Simulation summary

According to DFT (r2SCAN), NiPdPtCu (I-4m2) has a Ni-projected spin moment magnitude from a calculation with spin-orbit coupling of 1.05 μ_B, a Pd-projected spin moment magnitude from a calculation with spin-orbit coupling of 0.22 μ_B, a Pt-projected spin moment magnitude from a calculation with spin-orbit coupling of 0.29 μ_B and a net spin moment with SOC of 1.50 μB per formula unit.

According to hybrid DFT (HSE06), BSCCO-2212 (Sr$_{2}$CaBi$_{2}$Cu$_{2}$O$_{8}$) (Ccc2) has a theoretical E$_{gap}$ of 0.7 eV.

At the r2SCAN with HSE06 band edges level, La$_{\mathrm{Sr}}$ in Sr$_{2}$GeO$_{4}$ (P2$_{1}$/c) (site 4e, (x, y, z) = (0.02, 0.0, 0.3), μ limit with the lowest defect E$_{form}$) shows a formation energy with the Fermi level at midgap of -0.54 eV.

According to DFT (r2SCAN), NpNF (Pmmn) has a hull distance of 0.0 meV atom⁻¹, an atomization energy per atom of 6.12 eV atom⁻¹, a ρ of 10.33 g/cm^3 and a DFT+SOC formation energy of -2.767 eV atom⁻¹.

According to DFT-PBEsol, TaNbNiAl (F-43m) has a lowest optical phonon frequency at Γ (imaginary shown as negative) of 97.35 cm-1.

At the PBEsol+DMFT level, SrAgRhH$_{6}$ (F-43m) shows a largest screened d-shell local moment in the paramagnetic phase of 0.000 μ_B and a largest unscreened (instantaneous) d-shell local moment of 1.065 μ_B.

According to DFT-PBEsol, ZrMnGe (P-62m) has a K$_{0}$ of 129 GPa.

According to r2SCAN+rVV10, AgNbS$_{3}$ (P-1) has an Ag-site V$_{zz}$ of 6.71 ×10²¹ V/m², an asymmetry parameter of the electric field gradient at Ag of 0.74, a Nb-site V$_{zz}$ of 6.43 ×10²¹ V/m², an asymmetry parameter of the electric field gradient at Nb of 0.76, a Nb NQCC (absolute value) of 49.8 MHz and a highest pure quadrupole resonance frequency of niobium of 7.89 MHz.